Simulation summary

Compound	Space group	Theory	Formation energy relative to the convex hull [meV per atom]	Density [g cm⁻³]
TlAgNpBr6	P-31c	r²SCAN+U	15	5.17